DFT results

formula	space group	theory	result
aktashite (Cu6Hg3As4S12)	-	DFT-r2SCAN	3d orbital population per Cu atom (occupied states) 9.7; normalized first moment of the occupied Cu 3d projected density of states about the VBM -2.15 eV; 5d orbital population per Hg atom (occupied states) 9.9; normalized first moment of the occupied Hg 5d projected density of states about the VBM -7.57 eV; 4s orbital population per As atom (occupied states) 1.8; normalized first moment of the occupied As 4s projected density of states about the VBM -11.33 eV
cubic Sc3SnN	Pm-3m	DFT-r2SCAN	2p orbital population per N atom (occupied states) 4.2; occupied N 2p band centre relative to EF -4.75 eV
tetragonal Y2CoRh	P4/mmm	DFT-r2SCAN	4d orbital population per Y atom (occupied states) 2.1; occupied Y 4d band centre relative to EF -2.06 eV; 3d orbital population per Co atom (occupied states) 7.8; occupied Co 3d band centre relative to EF -1.71 eV; 4d orbital population per Rh atom (occupied states) 8.4; occupied Rh 4d band centre relative to EF -2.36 eV
AlAsS3	C2/m	r²SCAN+rVV10	3p orbital population per Al atom (occupied states) 1.7; 4s orbital population per As atom (occupied states) 1.8; normalized first moment of the occupied As 4s projected density of states about the VBM -10.45 eV; 4p orbital population per As atom (occupied states) 2.8; 3p orbital population per S atom (occupied states) 4.5; normalized first moment of the occupied S 3p projected density of states about the VBM -2.60 eV
trigonal KScPuBr6	P-31c	r²SCAN+U	3p orbital population per K atom (occupied states) 6.0; normalized first moment of the occupied K 3p projected density of states about the VBM -15.47 eV; 3d orbital population per Sc atom (occupied states) 1.6; 6d orbital population per Pu atom (occupied states) 1.4; 5f orbital population per Pu atom (occupied states) 5.8; normalized first moment of the occupied Pu 5f projected density of states about the VBM -0.77 eV
PbGe3Br8	R-3m	r²SCAN+rVV10	4p orbital population per Br atom (occupied states) 5.3; normalized first moment of the occupied Br 4p projected density of states about the VBM -2.16 eV
Ba2MnSi2O7Cl	P4bm	r²SCAN+U	2p orbital population per O atom (occupied states) 5.2; normalized first moment of the occupied O 2p projected density of states about the VBM -2.34 eV; 3p orbital population per Cl atom (occupied states) 5.7; normalized first moment of the occupied Cl 3p projected density of states about the VBM -1.91 eV
orthorhombic Sr2PdSn	Amm2	DFT-r2SCAN	4d orbital population per Pd atom (occupied states) 9.6; occupied Pd 4d band centre relative to EF -2.79 eV; 5s orbital population per Sn atom (occupied states) 1.7; occupied Sn 5s band centre relative to EF -7.25 eV; 5p orbital population per Sn atom (occupied states) 3.8; occupied Sn 5p band centre relative to EF -1.79 eV
LaZrCu10	Pmmm	DFT-r2SCAN	3d orbital population per Cu atom (occupied states) 9.7; occupied Cu 3d band centre relative to EF -3.23 eV
monoclinic MnSO4	C2/c	r²SCAN+U	3d orbital population per Mn atom (occupied states) 5.1; normalized first moment of the occupied Mn 3d projected density of states about the VBM -2.73 eV; 3p orbital population per S atom (occupied states) 1.2; normalized first moment of the occupied S 3p projected density of states about the VBM -7.36 eV; 2p orbital population per O atom (occupied states) 4.9; normalized first moment of the occupied O 2p projected density of states about the VBM -4.13 eV
monoclinic RbCoCrTe3	P21/m	r²SCAN+rVV10	4p orbital population per Rb atom (occupied states) 6.0; occupied Rb 4p band centre relative to EF -11.81 eV; 3d orbital population per Co atom (occupied states) 7.7; occupied Co 3d band centre relative to EF -2.75 eV; 3d orbital population per Cr atom (occupied states) 4.9; occupied Cr 3d band centre relative to EF -2.08 eV
CaLaN	P3m1	r²SCAN+rVV10	5d orbital population per La atom (occupied states) 1.9; occupied La 5d band centre relative to EF -2.54 eV; 4f orbital population per La atom (occupied states) 0.2; occupied La 4f band centre relative to EF -2.67 eV; 2p orbital population per N atom (occupied states) 4.2; occupied N 2p band centre relative to EF -3.51 eV
monoclinic Ba2CoInO5	P21	r²SCAN+U	5p orbital population per Ba atom (occupied states) 5.9; normalized first moment of the occupied Ba 5p projected density of states about the VBM -10.45 eV; 3d orbital population per Co atom (occupied states) 6.9; normalized first moment of the occupied Co 3d projected density of states about the VBM -4.18 eV; 5s orbital population per In atom (occupied states) 0.7; normalized first moment of the occupied In 5s projected density of states about the VBM -4.30 eV
cubic VFeNiSi	F-43m	DFT-r2SCAN	3p orbital population per Si atom (occupied states) 3.3; occupied Si 3p band centre relative to EF -4.95 eV
SrAg3Co4O12	Im-3	r²SCAN+U	4d orbital population per Ag atom (occupied states) 9.1; occupied Ag 4d band centre relative to EF -4.05 eV; 3d orbital population per Co atom (occupied states) 7.0; occupied Co 3d band centre relative to EF -3.59 eV; 2p orbital population per O atom (occupied states) 5.0; occupied O 2p band centre relative to EF -3.26 eV
tetragonal LaZn2Sn2	I4/mmm	DFT-r2SCAN	5s orbital population per Sn atom (occupied states) 1.6; occupied Sn 5s band centre relative to EF -7.59 eV; 5p orbital population per Sn atom (occupied states) 3.1; occupied Sn 5p band centre relative to EF -3.33 eV